Computed values

compound & symmetry & system & method & vacuum work function [eV] \\
\hline
cubic Y3InN & Pm-3m & (211)-oriented surface & r2SCAN meta-GGA & 2.86 \\